Calculated properties

Within HSE, substitutional Cl on the O site in a-Al2MgO4 (average over sites) (remark: this method failed its lab check; a learned potential made the glass; the carrier often lies away from the defect) is found to have a (+/0) CTL above the VBM of 5.02 eV, a (+/0) CTL below the CBM of 0.16 eV, a (0/-) CTL above the VBM of 4.29 eV, a (0/-) CTL below the CBM of 0.88 eV, a (+/-) CTL above the VBM of 4.65 eV and a (+/-) CTL below the CBM of 0.52 eV. Substitutional Sm on the Sr site in strontium metaborate in Pbcn was studied in r²SCAN with HSE06 band edges (remark: 4f levels left out), where its (+/0) CTL above the VBM equals 5.51 eV and its (+/0) CTL below the CBM equals 1.32 eV. Substitutional C on the O site in BaSi6ON8 in Imm2 was studied in r²SCAN with HSE06 band edges, where its (2+/+) CTL above the VBM equals 1.18 eV, its (2+/+) CTL below the CBM equals 4.44 eV, its (+/0) CTL above the VBM equals 2.36 eV, its (+/0) CTL below the CBM equals 3.26 eV, its (0/-) CTL above the VBM equals 2.71 eV and its (0/-) CTL below the CBM equals 2.92 eV. Within HSE, a Ga vacancy in Ga5As3S3 in Pmm2 (site at 0 0 0, multiplicity 1, Wyckoff letter a) is found to have a (2-/3-) CTL above the VBM of 1.22 eV and a (2-/3-) CTL below the CBM of 0.49 eV. Within r²SCAN+rVV10 with HSE06 band edges, a Hg vacancy in ordered Hg0.25Cd0.75Se in P-43m is found to have a (2+/-) CTL above the VBM of 0.25 eV, a (2+/-) CTL below the CBM of 0.82 eV, a (-/2-) CTL above the VBM of 0.56 eV and a (-/2-) CTL below the CBM of 0.50 eV. Within r²SCAN with HSE06 band edges, antisite N on the F sublattice in calcium nitride fluoride in Fd-3m (remark: further charges may be stable) is found to have a (-/2-) CTL above the VBM of 1.35 eV and a (-/2-) CTL below the CBM of 1.65 eV. Within r²SCAN with HSE06 band edges, substitutional P on the Si site in ZnGa2SiAs4 in I-42m is found to have a (+/0) CTL above the VBM of 1.22 eV, a (+/0) CTL below the CBM of 0.46 eV, a (0/-) CTL above the VBM of 1.41 eV and a (0/-) CTL below the CBM of 0.27 eV. The O self-interstitial in Bi2TeO6 in P2_1/c was studied in r²SCAN with HSE06 band edges, where its (2+/+) CTL above the VBM equals 0.79 eV, its (2+/+) CTL below the CBM equals 4.13 eV, its (+/0) CTL above the VBM equals 1.60 eV, its (+/0) CTL below the CBM equals 3.32 eV, its (0/2-) CTL above the VBM equals 2.48 eV and its (0/2-) CTL below the CBM equals 2.43 eV. Cu on Si's site in Tb3CuSiSe7 in P63 was studied in r²SCAN with HSE06 band edges (remark: 4f levels left out), where its (2-/3-) CTL above the VBM equals 1.34 eV and its (2-/3-) CTL below the CBM equals 1.01 eV. Within HSE, substitutional P on the Si site in hafnium(IV) silicate in I4_1/amd (remark: some electrons of P_Si(-3) may be the host's own) is found to have a (-/3-) CTL above the VBM of 6.49 eV and a (-/3-) CTL below the CBM of 0.75 eV. Within r²SCAN, substitutional La on the Sn site in a-ZnSnO3 (average over sites) (remark: the same calculation in HSE06 failed its lab check; a learned potential made the glass) is found to have a (0/-) CTL above the VBM of 0.18 eV. Within HSE, the Te self-interstitial in CsLiHgTe2 in I-4m2 is found to have a (2+/+) CTL above the VBM of 0.25 eV, a (2+/+) CTL below the CBM of 1.25 eV, a (+/0) CTL above the VBM of 0.27 eV and a (+/0) CTL below the CBM of 1.23 eV. Substitutional Ho on the Te site in ZnMoTeO6 in P2_12_12 was studied in DD-RSH-CAM (remark: further charges may be stable; 4f levels left out), where its (+/-) CTL above the VBM equals 2.00 eV and its (+/-) CTL below the CBM equals 3.02 eV. Within r²SCAN, Tl on Si's site in amorphous Si3N4 (mean over sites) (remark: the same calculation in HSE06 failed its lab check in oxides; a learned potential made the glass) is found to have a (0/-) CTL above the VBM of 0.23 eV, a (-/2-) CTL above the VBM of 2.50 eV, a (2-/3-) CTL above the VBM of 2.22 eV and a (-/3-) CTL above the VBM of 2.36 eV. Substitutional Co on the Nd site in KNdS2 in R-3m was studied in HSE (remark: 4f levels left out), where its (-/2-) CTL above the VBM equals 2.75 eV and its (-/2-) CTL below the CBM equals 0.38 eV. Within r²SCAN with HSE06 band edges, an O vacancy in Y4Al4O11 in P1 (site at 0.22 0.84 0.71, multiplicity 1, Wyckoff letter a) (remark: The perfect crystal gains by a distortion that a defect or a carrier set off in another calculation, so it is probably unstable at 0 K, and these numbers are for the undistorted form) is found to have a (+/0) CTL above the VBM of 0.49 eV, a (+/0) CTL below the CBM of 2.28 eV, a (0/-) CTL above the VBM of 2.08 eV, a (0/-) CTL below the CBM of 0.69 eV, a (-/2-) CTL above the VBM of 2.46 eV and a (-/2-) CTL below the CBM of 0.30 eV. A B vacancy in Sr2Sc2(B2O5)(BO3)2 in P-1 (Wyckoff site 2i, x = 0.15, y = 0.84, z = 0.9) was studied in r²SCAN with HSE06 band edges, where its (-/3-) CTL above the VBM equals 2.80 eV and its (-/3-) CTL below the CBM equals 3.66 eV. Within DD-RSH-CAM, H vacancy in NaLiB2N2H10 in P-1 (site 2i at 0.47 0.59 0.62) (remark: further charges may be stable) is found to have a (+/0) CTL above the VBM of 5.40 eV, a (+/0) CTL below the CBM of 2.78 eV, a (0/-) CTL above the VBM of 6.76 eV and a (0/-) CTL below the CBM of 1.42 eV. Within DD-RSH-CAM, substitutional Mg on the Al site in ordered In1.5Al0.5O3 in R-3 (on the 3b lattice site at 0, 0, 0.5) (remark: further charges may be stable) is found to have a (0/-) CTL above the VBM of 1.48 eV and a (0/-) CTL below the CBM of 3.06 eV. Within r²SCAN+rVV10 with HSE06 band edges, Si on Al's site in CuAlSnSe4 in I-4 is found to have a (+/-) CTL above the VBM of 1.38 eV and a (+/-) CTL below the CBM of 0.20 eV. Within HSE, Cl on O's site in Bi6TeO12 in R-3 (site 18f at 0.04 0.2 0.39) is found to have a (+/-) CTL above the VBM of 2.09 eV and a (+/-) CTL below the CBM of 1.43 eV. A defect pair of substitutional Zn on the Al site and substitutional La on the Al site in alpha-aluminium oxide was studied in HSE, where its (+/0) CTL above the VBM equals 0.69 eV, its (+/0) CTL below the CBM equals 7.42 eV, its (0/-) CTL above the VBM equals 1.66 eV and its (0/-) CTL below the CBM equals 6.44 eV. H at an interstitial site in Bi3GaS6 in Cmc2_1 was studied in r²SCAN+rVV10 with HSE06 band edges, where its (+/-) CTL above the VBM equals 1.65 eV and its (+/-) CTL below the CBM equals 0.50 eV. H at an interstitial site in Sr3WN4 in Pmn2_1 was studied in HSE, where its (+/-) CTL above the VBM equals 1.76 eV and its (+/-) CTL below the CBM equals 1.37 eV.